Calculations on a film of tetragonal MgSiAs2 (110) on tetragonal AgGaS2 (110) with r²SCAN+rVV10 yield a work of separation per unit interface area of 1.51 J/m2, a shortest interfacial contact distance of 2.19 Å and an interface dipole barrier of -0.31 eV.
With r²SCAN+rVV10, we obtain for P-4m2 AlInP2(112) [zincblende (110)] on I4/mmm OsAl2(001) a work of separation per unit area of 1.67 J/m2, a shortest interfacial contact distance of 2.37 Å and a potential step due to the interface dipole of 1.58 eV.
With r²SCAN+rVV10, we obtain for P4/mmm CoPt(101) on P63/mmc VP(10-10) a work of separation per unit area of 3.47 J/m2, a shortest interfacial contact distance of 2.17 Å and a work function difference (CoPt minus VP) of 0.32 eV.
Calculations on a film of hexagonal Ru (10-10) on orthorhombic WP2 (010) with r²SCAN+rVV10 yield a work of separation per unit area of 3.69 J/m2, a shortest interfacial contact distance of 2.21 Å and a work function difference (Ru minus WP2) of -0.17 eV.
With r²SCAN+rVV10, we obtain for a film of orthorhombic ZrO2 (100) on orthorhombic CaMnO3 (010) a work of separation per unit area of 2.62 J/m2, a shortest interfacial contact distance of 1.87 Å and a potential step due to the interface dipole of -1.22 eV.
With r²SCAN+rVV10, we obtain for a film of cubic RbBr (100) on monoclinic ZnWO4 (010) a work of separation per unit area of 0.573 J/m2, a shortest interfacial contact distance of 2.79 Å and a potential step due to the interface dipole of -1.39 eV.
With r²SCAN+rVV10, we obtain for P4/mmm FePt(100) on P-62m Pt2Ge(10-10) a work of separation per unit area of 3.68 J/m2, a shortest interfacial contact distance of 2.38 Å and a work function difference (FePt minus Pt2Ge) of -0.0853 eV.
Calculations on P312 SrGeTeO6(11-22) on R-3m GeSb2Te4(0001) with r²SCAN+rVV10 yield a work of separation per unit area of 0.33 J/m2, a shortest interfacial contact distance of 1.99 Å and a potential step due to the interface dipole of 0.78 eV.
Calculations on the interface between Al (111) and K-terminated KMgF3 (001) with r²SCAN+rVV10 (remark: the interface didn't stay intact; this method failed a lab check: a work of adhesion's change between two substrates) yield an interface separation energy of 0.26 J/m2, a work of adhesion W_ad (at most 2γ_metal) of 0.26 J/m2 and a wetting angle of 138 deg.
With r²SCAN+rVV10, we obtain for a film of cubic KI (110) on cubic Ge (110) a work of separation per unit area of 0.376 J/m2, a shortest interfacial contact distance of 2.88 Å and a potential step due to the interface dipole of -1.31 eV.
Calculations on Pm-3m HfRu(110) on P2/c MgWO4(010) with r²SCAN+rVV10 (remark: this method failed a lab check: work of separation) yield a work of separation per unit area of 1.40 J/m2.
Calculations on a film of cubic CaS (100) on cubic BeTe (100) with r²SCAN+rVV10 yield a work of separation per unit area of 0.934 J/m2, a shortest interfacial contact distance of 2.08 Å and a potential step due to the interface dipole of -2.44 eV.
Calculations on a film of rhombohedral LaCuO2 (01-12) on monoclinic Ga2O3 (100) with r²SCAN+rVV10 yield a work of separation per unit area of 0.879 J/m2, a shortest interfacial contact distance of 1.98 Å and a potential step due to the interface dipole of -1.18 eV.
With r²SCAN+rVV10, we obtain for a film of cubic Pb (110) on cubic Bi12GeO20 (110) (remark: this method failed a lab check: work of separation) a work of separation per unit area of 0.54 J/m2.
With r²SCAN+rVV10, we obtain for a film of trigonal BaMg2Sb2 (0001) on rhombohedral Bi2Te3 (0001) a work of separation per unit area of 0.37 J/m2 and a shortest interfacial contact distance of 2.92 Å.
With r²SCAN+rVV10, we obtain for Cmcm TiSi2(010) on Pm-3m MgAu(110) a work of separation per unit area of 2.13 J/m2, a shortest interfacial contact distance of 2.49 Å and a work function difference (TiSi2 minus MgAu) of -0.28 eV.